Simulation summary

Within PBEsol, TiCo (space group Pm-3m) is found to have a volume of the conventional unit cell of 25.33 Å³ and a number of atoms in the cell of 2.
Y2AsPO8 (space group I-4m2) was studied in SevenNet-l3i5 (machine-learned potential), where its volume of the conventional unit cell equals 312.3 Å³ and its number of atoms in the cell equals 24.